{"compound": "monoclinic Pr2Mn3Ge4", "space_group": "P21/c, monoclinic", "method": "PBE", "cell volume [Å³]": 346.0, "number of atoms in the cell": 18}